LaO6ScY2 (R3, No. 146) by SevenNet-0 (machine-learned potential) → unit-cell volume (hexagonal axes) 445.8 Å³, number of formula units Z 3
Cd2ZnSe3 (P3m1) by MACE-MPA-0 (machine-learned potential) → unit cell volume 167.8 Å³, number of formula units Z 1
Co2ILa2 (P-6m2, No. 187) by SCAN → unit cell volume (Z = 1) 125.7 Å³
Cd28Li3Se32V (R3, No. 146) by r²SCAN+rVV10 → volume of the unit cell (hexagonal axes) 5332 Å³, number of formula units Z 3
indium(III) nitride (P6_3/mmc, No. 194) by DFT (PBEsol) → unit cell volume (4 atoms) 51.67 Å³
MgCd2ZnTe4 (I-4) by r²SCAN+rVV10 → cell volume 520.6 Å³, number of formula units Z 2
Ga5InLa12 (Immm, No. 71) by DFT (r2SCAN) → volume of the conventional unit cell (Z = 2) 1166 Å³, volume per atom 32.40 Å³
γ′-gallium(II) selenide by HSE06+D3 → conventional cell volume (hexagonal axes) 285.6 Å³, number of atoms in the cell 12
BaBi2Mg2 (P-3m1, No. 164) by DFT (LDA) → volume of the conventional unit cell (Z = 1) 162.8 Å³, volume per atom 32.56 Å³
ThIr2 (Fd-3m) by MACE-MPA-0 (machine-learned potential) → unit-cell volume (24 atoms) 458.2 Å³
NiSi2Ti2 (P4/mbm, No. 127) by SevenNet-0 (machine-learned potential) → volume of the unit cell (10 atoms) 137.9 Å³
AgAl2Bi4N4Zr8 (Pm, No. 6) by DFT (r2SCAN) → unit cell volume (Z = 1) 370.3 Å³
NiS6Ti3 (P-31c, No. 163) by DFT (r2SCAN) → cell volume 343.0 Å³, number of formula units Z 2
Se4SnZr (Imm2, No. 44) by rev-vdW-DF2 → unit cell volume 314.9 Å³, number of formula units Z 2
O3TaTl (Pm-3m, No. 221) by DFT (r2SCAN) → cell volume 66.15 Å³, number of formula units Z 1
Al2Ga3InTe6 (Cm, No. 8) by SevenNet-l3i5+D3(BJ) (machine-learned potential) → volume of the conventional unit cell (24 atoms) 726.6 Å³